Simulation summary

1. LaMgY3 [C2/m, monoclinic]: DFT (r2SCAN) Mg quadrupolar coupling constant C_Q (absolute value) 0.828 MHz, highest zero-field quadrupole resonance frequency of the Mg nuclei 0.230 MHz
2. SrCu2In5 [Immm]: DFT (r2SCAN) Cu quadrupolar coupling constant C_Q (absolute value) 5.95 MHz, highest zero-field quadrupole resonance frequency of the Cu nuclei 3.00 MHz
3. As2Ca2Co2N [C2/m, monoclinic]: DFT (r2SCAN) Co quadrupolar coupling constant C_Q (absolute value) 39.2 MHz, highest zero-field quadrupole resonance frequency of the Co nuclei 7.55 MHz, main component V_zz of the EFG tensor at As 6.08 ×10²¹ V/m², asymmetry parameter of the electric field gradient at As 0.82, As quadrupolar coupling constant C_Q (absolute value) 45.7 MHz, highest zero-field quadrupole resonance frequency of the As nuclei 25.3 MHz
4. FHNa2 [R-3m, rhombohedral]: DFT (r2SCAN) H quadrupolar coupling constant C_Q (absolute value) 0.0012 MHz, highest zero-field quadrupole resonance frequency of the H nuclei 0.0009 MHz, main component V_zz of the EFG tensor at F -0.27 ×10²¹ V/m², asymmetry parameter of the electric field gradient at F 0.00
5. Th2Zn [I4/mcm, tetragonal]: DFT (r2SCAN) Zn quadrupolar coupling constant C_Q (absolute value) 7.07 MHz, highest zero-field quadrupole resonance frequency of the Zn nuclei 2.12 MHz
6. As3Ba2MnPd4 [P-4m2, tetragonal]: DFT (r2SCAN) Mn quadrupolar coupling constant C_Q (absolute value) 32.6 MHz, highest zero-field quadrupole resonance frequency of the Mn nuclei 9.77 MHz
7. CaF3In [R3m, rhombohedral]: DFT (r2SCAN) In quadrupolar coupling constant C_Q (absolute value) 255 MHz, highest zero-field quadrupole resonance frequency of the In nuclei 42.5 MHz, main component V_zz of the EFG tensor at F -2.51 ×10²¹ V/m², asymmetry parameter of the electric field gradient at F 0.95
8. F4RbV [C2/c, monoclinic]: r2SCAN+U V quadrupolar coupling constant C_Q (absolute value) 8.95 MHz, highest zero-field quadrupole resonance frequency of the V nuclei 1.76 MHz
9. Sc8CoPd2 [C2/m]: DFT (r2SCAN) Pd quadrupolar coupling constant C_Q (absolute value) 124 MHz, highest zero-field quadrupole resonance frequency of the Pd nuclei 35.7 MHz
10. NH4VO(PO4)·H2O [P21, monoclinic]: r2SCAN+U+rVV10 V quadrupolar coupling constant C_Q (absolute value) 8.16 MHz, highest zero-field quadrupole resonance frequency of the V nuclei 1.73 MHz, main component V_zz of the EFG tensor at P -4.05 ×10²¹ V/m², asymmetry parameter of the electric field gradient at P 0.81
11. BaNiSr2 [Pnna, orthorhombic]: DFT (r2SCAN) Sr quadrupolar coupling constant C_Q (absolute value) 23.4 MHz, highest zero-field quadrupole resonance frequency of the Sr nuclei 3.85 MHz, main component V_zz of the EFG tensor at Ni -1.09 ×10²¹ V/m², asymmetry parameter of the electric field gradient at Ni 0.52, Ni quadrupolar coupling constant C_Q (absolute value) 4.28 MHz, highest zero-field quadrupole resonance frequency of the Ni nuclei 2.23 MHz
12. GaGe4La2Ni3 [P-4m2, tetragonal]: DFT (r2SCAN) Ga quadrupolar coupling constant C_Q (absolute value) 18.7 MHz, highest zero-field quadrupole resonance frequency of the Ga nuclei 9.34 MHz
13. BaMn2Sn2 [I4/mmm, tetragonal]: DFT (r2SCAN) Mn quadrupolar coupling constant C_Q (absolute value) 2.25 MHz, highest zero-field quadrupole resonance frequency of the Mn nuclei 0.674 MHz, main component V_zz of the EFG tensor at Sn 19.8 ×10²¹ V/m², asymmetry parameter of the electric field gradient at Sn 0.00
14. BeLa3LuS7 [P63, hexagonal]: DFT (r2SCAN) Lu quadrupolar coupling constant C_Q (absolute value) 320 MHz, highest zero-field quadrupole resonance frequency of the Lu nuclei 68.6 MHz, main component V_zz of the EFG tensor at Be 0.079 ×10²¹ V/m², asymmetry parameter of the electric field gradient at Be 0.00, Be quadrupolar coupling constant C_Q (absolute value) 0.101 MHz, highest zero-field quadrupole resonance frequency of the Be nuclei 0.050 MHz
15. AlCaPd4Sn2 [R-3m, rhombohedral]: DFT (r2SCAN) Al quadrupolar coupling constant C_Q (absolute value) 4.10 MHz, highest zero-field quadrupole resonance frequency of the Al nuclei 1.23 MHz, main component V_zz of the EFG tensor at Sn 8.66 ×10²¹ V/m², asymmetry parameter of the electric field gradient at Sn 0.00
16. Na2O8PdS2 [P-1, triclinic]: DFT (r2SCAN) S quadrupolar coupling constant C_Q (absolute value) 5.11 MHz, highest zero-field quadrupole resonance frequency of the S nuclei 2.77 MHz